With PBEsol, we obtain for tetragonal GaIn2Rh2Ru (space group I4/mmm) a conventional cell volume of 366.8 Å³, a number of formula units Z of 4 and a volume per atom of 15.28 Å³.
With r²SCAN+rVV10, we obtain for Y2Bi2Te5Se (space group R-3m) a unit cell volume (hexagonal axes) of 1009 Å³ and a number of atoms in the cell of 30.